potassium gadolinium gold selenide KGdAuSe3 [Cmcm, orthorhombic]
functional: r2SCAN+rVV10
Gd 5d PDOS at EF (states/eV/Gd atom): 0.16
Gd 4f PDOS at EF (states/eV/Gd atom): 0.054
Au 5d PDOS at EF (states/eV/Au atom): 0.63
Se 4p PDOS at EF (states/eV/Se atom): 0.88

intermetallic Sc3Sn [I4/mmm, tetragonal]
functional: DFT-r2SCAN
Sc 3d PDOS at EF (states/eV/Sc atom): 1.11
Sn 5s PDOS at EF (states/eV/Sn atom): 0.009
Sn 5p PDOS at EF (states/eV/Sn atom): 0.14

ytterbium bismuth ruthenium oxide Yb3BiRu4O14 [R-3m, rhombohedral]
functional: DFT-r2SCAN
Yb 5d PDOS at EF (states/eV/Yb atom): 0.026
Yb 4f PDOS at EF (states/eV/Yb atom): 3.95
Bi 6s PDOS at EF (states/eV/Bi atom): 0.083
Bi 6p PDOS at EF (states/eV/Bi atom): 0.032
Ru 4d PDOS at EF (states/eV/Ru atom): 0.85
O 2p PDOS at EF (states/eV/O atom): 0.14

hafnium tantalum boride Hf3TaB4 [Pm, monoclinic]
functional: DFT-r2SCAN
Hf 5d PDOS at EF (states/eV/Hf atom): 0.55
Ta 5d PDOS at EF (states/eV/Ta atom): 0.64
B 2p PDOS at EF (states/eV/B atom): 0.083

intermetallic Hf2Co2Ag [P4/mbm, tetragonal]
functional: DFT-r2SCAN
Hf 5d PDOS at EF (states/eV/Hf atom): 0.86
Co 3d PDOS at EF (states/eV/Co atom): 0.44
Ag 4d PDOS at EF (states/eV/Ag atom): 0.056

calcium gallium silicide Ca2Ga2Si [C2/m, monoclinic]
functional: DFT-r2SCAN
Ca 3d PDOS at EF (states/eV/Ca atom): 0.22
Ga 4s PDOS at EF (states/eV/Ga atom): 0.012
Ga 4p PDOS at EF (states/eV/Ga atom): 0.23
Si 3p PDOS at EF (states/eV/Si atom): 0.14

barium niobium oxide BaNb5O13 [Pbcm, orthorhombic]
functional: DFT-r2SCAN
Ba 5d PDOS at EF (states/eV/Ba atom): 0.009
Nb 4d PDOS at EF (states/eV/Nb atom): 0.39
O 2p PDOS at EF (states/eV/O atom): 0.019

Ti2RhGa [F-43m]
functional: DFT-r2SCAN
Ti 3d PDOS at EF (states/eV/Ti atom): 0.90
Rh 4d PDOS at EF (states/eV/Rh atom): 0.40
Ga 4s PDOS at EF (states/eV/Ga atom): 0.008
Ga 4p PDOS at EF (states/eV/Ga atom): 0.086